First-principles data

Q: What does r2SCAN meta-GGA give for MgAu3Zn in P21/m?
A: The nearest neighbours (Au–Zn) is 2.72 Å and the nearest neighbours (Mg–Au) is 2.77 Å.

Task: estimate the r²SCAN+rVV10 result for As2Se5 in Fdd2.
Answer: energy above hull 56 meV/atom, cohesive energy 2.85 eV/atom and density 4.22 g/cm³
In experiments on As2Se5 (amorphous, glass), the density is 4.53 g/cm³.

Task: estimate the r2SCAN meta-GGA result for Y7Sc in Fm-3m.
Answer: elastic constant (C11) 56.0 GPa, elastic constant (C12) 29.2 GPa and elastic constant (C44) 36.1 GPa

Q: What does r²SCAN+rVV10 give for RbTl2BSe3 in P21/m?
A: The field gradient Vzz (Rb) is -1.78 ×10²¹ V/m², the field gradient's asymmetry (Rb) is 0.96, the quadrupole coupling size (Rb) is 5.76 MHz, the highest NQR line (Rb) is 3.29 MHz, the field gradient Vzz (Tl) is 10.3 ×10²¹ V/m² and the field gradient's asymmetry (Tl) is 0.93.

Q: What does r²SCAN+rVV10 give for La3InO6 in Ia-3?
A: The net moment is 0.00 μB per atom.

Task: estimate the r²SCAN+rVV10 result for the (0001) HgP2 surface in R3m (outermost layer P, subsurface P and Hg, from the bulk band edges).
Answer: surface ionization energy 5.44 eV

Task: estimate the r2SCAN meta-GGA result for YGe in Pnma.
Answer: states at the Fermi level per eV per atom of its element (Y 4d) 0.61, states at the Fermi level per eV per atom of its element (Ge 4s) 0.013 and states at the Fermi level per eV per atom of its element (Ge 4p) 0.17

Q: What does r2SCAN meta-GGA give for CaNiAl in Pnma?
A: The nearest neighbours (Ni–Al) is 2.46 Å and the nearest neighbours (Ca–Ni) is 2.88 Å.

Q: What does r²SCAN+rVV10 shifted to the HSE06 gap give for BaAg2(CO3)2 in P-3?
A: The refractive index at long wavelengths is 1.73, the electronic permittivity is 3.00, the refractive index at 589 nm is 1.76, the birefringence at long wavelengths is 0.126, the birefringence at 589 nm is 0.135 and the Abbe number is 45.

Task: estimate the r²SCAN+rVV10 result for a random mixed crystal of Zn0.514Hg0.486Te in F-43m.
Answer: mean nearest neighbour distances (Hg–Te) 2.81 Å and mean nearest neighbour distances (Zn–Te) 2.65 Å

Task: estimate the r2SCAN meta-GGA result for Na3GaSn3S8 in R-3m.
Answer: states at Fermi level with spin-orbit coupling 0.26 per eV per atom

Q: What does r²SCAN with HSE06 band edges give for Al on Ge's site in K2ZrGe2O7 in C2/c (remark: further charges may be stable)?
A: The emission width at 300 K (electron capture at charge 0) is 0.78 eV.

Task: estimate the r²SCAN with HSE06 band edges result for a gallium antisite on the copper site in CuAuGa2O4 in P-6m2 (remark: further charges may be stable).
Answer: unpaired electrons (charge +2) 0.00, unpaired electrons (charge +1) 1 and unpaired electrons (charge 0) 0.00

Task: estimate the DFT-LDA result for LaYNi4Ga2 in P-6m2 (biaxially strained by +2.4% in the (0001) plane).
Answer: volume 16.6 Å³ per atom

Task: estimate the r2SCAN meta-GGA result for In6AsO12 in R-3.
Answer: rms displacement at 298 K (In, c) 0.075 Å, rms displacement at 298 K (In, perpendicular to c) 0.081 Å, rms displacement at 298 K (As, c) 0.065 Å, rms displacement at 298 K (As, perpendicular to c) 0.065 Å, rms displacement at 298 K (O, c) 0.082 Å and rms displacement at 298 K (O, perpendicular to c) 0.090 Å

Q: What does r2SCAN meta-GGA give for LuNi7O12 in Im-3?
A: The net moment is 0.35 μB per atom.